First-principles data

At the r2SCAN+rVV10 level, Ac2SrTe3 [Immm] shows a least plasma energy over polarisations of 3.31 eV, a share of sunlight that a flat surface absorbs of 55 %, a plasmonic quality −ε1/ε2 at 633 nm of 0.00, a reflectance at 633 nm of 7 %, a transmittance of daylight through a film 200 nm thick of 18 % and a contrast of the reflectance between polarisations at 633 nm of 8 points. At the r2SCAN level, BaBi2Li2 [P4/nmm] (wavelength: 633, thickness: 10) shows a least plasma energy over polarisations of 0.82 eV, a width of the clear window above the lowest plasmon of 0.00 eV, a reflectance at 633 nm of 27 %, a plasmonic quality −ε1/ε2 at 633 nm of 0.00, a lightness L* of 54 and a redness a* of 8. At the PBEsol level, Cu2GaSr [R-3m] (wavelength: 555, thickness: 10) shows a least plasma energy over polarisations of 2.99 eV, a ratio of the second-greatest to the greatest of the three principal plasma energies of 1, a width of the clear window above the lowest plasmon of 0.00 eV, a reflectance at 555 nm of 59 %, a plasmonic quality −ε1/ε2 at 555 nm of 0.86 and a lightness L* of 81. At the r2SCAN level, BiK [Pmma] shows a least plasma energy over polarisations of 1.77 eV, a share of sunlight that a flat surface absorbs of 52 %, a plasmonic quality −ε1/ε2 at 1550 nm of 0.00, a reflectance at 1550 nm of 31 %, a contrast of the reflectance between polarisations at 1550 nm of 48 points and a ratio of the second-greatest to the greatest of the three principal plasma energies of 0.65. According to r2SCAN+rVV10, HSeZr [P-6m2] has a least plasma energy over polarisations of 5.53 eV, a share of sunlight that a flat surface absorbs of 42 %, a plasmonic quality −ε1/ε2 at 1064 nm of 4.12, a reflectance at 1064 nm of 91 %, a transmittance of daylight through a film 10 nm thick of 52 % and a contrast of the reflectance between polarisations at 1064 nm of 3 points. According to PBEsol, AuNiSr4 [Pmc2_1] (wavelength: 633, thickness: 10) has a least plasma energy over polarisations of 2.36 eV, a ratio of the second-greatest to the greatest of the three principal plasma energies of 0.93, a width of the clear window above the lowest plasmon of 0.00 eV, a reflectance at 633 nm of 58 %, a plasmonic quality −ε1/ε2 at 633 nm of 0.63 and a lightness L* of 79. According to r2SCAN, Na2Sr2Hg [P4/mmm] has a least plasma energy over polarisations of 3.21 eV, a share of sunlight that a flat surface absorbs of 24 %, a plasmonic quality −ε1/ε2 at 633 nm of 1.94, a reflectance at 633 nm of 76 %, a transmittance of daylight through a film 10 nm thick of 61 % and a contrast of the reflectance between polarisations at 633 nm of 6 points. At the PBEsol level, LiNi2Ti [Fm-3m] (wavelength: 350, thickness: 10) shows a least plasma energy over polarisations of 5.75 eV, a ratio of the second-greatest to the greatest of the three principal plasma energies of 1, a reflectance at 350 nm of 63 %, a plasmonic quality −ε1/ε2 at 350 nm of 0.47, a lightness L* of 78 and a redness a* of -2.